DFT results

[DFT (r2SCAN)] SrRh2InSn [P4/nmm]: mean Bader charge on strontium atoms = 1.42 e, mean Bader charge on rhodium atoms = -0.96 e, mean Bader charge on indium atoms = 0.28 e, mean Bader charge on tin atoms = 0.21 e
[DFT (r2SCAN)] Ti4PdAl [P4/mmm]: mean Bader charge on palladium atoms = -1.52 e, mean Bader charge on aluminum atoms = -1.00 e
[DFT (r2SCAN)] CrMn2GeN [I4/mcm] (remark: metallic, and in good metals electrons carry most of the heat): bulk-to-shear modulus ratio = 1.73, longitudinal speed of sound = 5.22 km/s, transverse wave speed cT = 2.98 km/s, mean sound velocity vm = 3.31 km/s, Debye temperature θD = 422 K, κ_min = 1.1 W m⁻¹ K⁻¹
[r²SCAN+rVV10] CaCuScTe3 [Pnma]: number of electrons in occupied 5p states per Te atom = 4.9, occupied Te 5p band centre relative to the VBM = -2.94 eV
[PET-OMat-S (machine-learned potential)] IrAuSn4 [P4/mmm]: Voigt–Reuss–Hill shear modulus = 15.86 GPa, Young's modulus (Voigt–Reuss–Hill average) = 44.56 GPa, stiffness matrix element C11 = 98.89 GPa, stiffness matrix element C12 = 76.18 GPa, stiffness matrix element C13 = 63.03 GPa, stiffness matrix element C33 = 99.35 GPa
[hybrid DFT (HSE06)] K2NaMoF6 [Fm-3m]: highest Mo on-site moment magnitude within atom-centered spheres = 1.72 μB
[DFT (r2SCAN)] Sr2Ag15Zn2 [R-3m]: Vzz(Sr) = 1.91 ×10²¹ V/m², Sr-site field-gradient asymmetry parameter = 0.00, Sr quadrupolar coupling magnitude = 14.1 MHz, highest NQR transition frequency for Sr = 2.35 MHz, Vzz(Zn) = -0.16 ×10²¹ V/m², Zn-site field-gradient asymmetry parameter = 0.00
[DFT (r2SCAN)] ThZr2Fe9 [R-3m], (01-12)-oriented surface: surface energy γ = 2.24 J/m²
[DFT (r2SCAN)] MgAuB4 [P6/mmm], 2 + 2 superlattice: volume = 10.1 Å3/atom
[DFT-PBEsol] KPbIrH6 [P3m1]: softest optical mode frequency at q = 0 (negative if unstable) = 61.65 1/cm, average electronic part of the relative permittivity = 5.721, mean long-wavelength refractive index = 2.392, optical anisotropy Δn (ne − no) = -0.548
[DFT (r2SCAN)] ZrFe4Al8 [I4/mmm]: saturation magnetic polarisation Js = 0.40 T, Fermi-level spin polarization = -8 %
[PET-OMat-S (machine-learned potential)] CoPtAs [F-43m]: bulk elastic modulus = 167 GPa
[DFT (r2SCAN)] Hf2ZrCo3 [Cmmm]: average volume of hafnium atoms by Bader partitioning = 14.3 Å³, average volume of zirconium atoms by Bader partitioning = 14.1 Å³, average volume of cobalt atoms by Bader partitioning = 18.0 Å³
[r²SCAN+rVV10] LaO [P63/m]: bare conduction-electron plasma energy Ep = 1.53 eV, smallest eigenvalue of the unscreened plasma frequency tensor = 1.12 eV, lowest plasmon frequency = 12.75 eV, quasi-static Q_LSPR (−ε1/ε2) at 633 nm = 0.45, opaque-surface solar absorptance α_sol = 60 %, daylight transmittance of a 10 nm film = 62 %
[r²SCAN+rVV10] GaGeF7 [Imma]: calculated smallest direct band-gap energy Eg,dir = 5.85 eV
[DFT (r2SCAN)] PbO2 [Fm-3m]: crystallographic density Dx = 10.56 g/cm^3, cohesive energy = 3.68 eV per atom, density of states at the Fermi level = 0.127 per eV per atom [lab value: PbO2 (P42/mnm): density 9.3 g/cm³ (specific gravity); PbO2 (rutile, P42/mnm): cohesive energy 3.358 eV per atom]
[DFT (r2SCAN)] NiIr2 [P-3m1]: elastic stiffness C11 = 610 GPa, elastic stiffness C12 = 206 GPa, elastic stiffness C13 = 159 GPa, elastic stiffness C33 = 548 GPa, elastic stiffness C44 = 156 GPa, elastic stiffness C14 = -39.8 GPa
[hybrid DFT (HSE06)] Na2MnF5 [P2_1/c]: optical dielectric constant = 2.03, refractive index = 1.42, linear birefringence = 0.034, reflectance in the transparent region below the gap = 0.031, electronic contribution to the polarizability = 6.26 Å³ per formula unit
[DFT (r2SCAN)] L21 Ni2HfGa: Tc using a Morel–Anderson pseudopotential μ* of 0.10 = 5.9 K, Tc using a Morel–Anderson pseudopotential μ* of 0.16 = 3.8 K
[DFT (r2SCAN)] stannite-type copper zinc germanium sulfide, -1.5% biaxial strain in the (001) plane, other dimensions held: strain-induced change in total energy = 4.894 meV/atom, ⟨σ∥⟩ (tension positive) = -2.935 GPa
[r²SCAN+rVV10] Fddd TiSi2(111) grown on P2_1/c HfO2(11-1) (remark: this method failed a lab check: work of separation): work of separation (WoS) = 0.900 J/m²
[DFT (r2SCAN)] Heusler Fe2CrSi: G-modulus = 167 GPa, tensile modulus = 413 GPa, Poisson's ratio ν = 0.23, crystallographic density Dx = 7.42 g/cm^3, bulk modulus = 258 GPa, universal anisotropy index A^U = 0.09
[BEEF-vdW] InGa2B2Bi5 [R3m]: ΔEf = 0.49 eV per atom
[hybrid DFT (HSE06)] SrCa2CoF8 [P2/m]: highest Co on-site moment magnitude within atom-centered spheres = 2.73 μB